Simulation summary

## LiNbO3-type MgTiO₃ (space group R3c, no. 161), W_{Mg} defect, sublattice concentration 1/8
DD-RSH-CAM results
remark: doubtful: the result may have an error that comes from the set-up or the analysis
largest atomic spin magnetic moment: 1.575 μB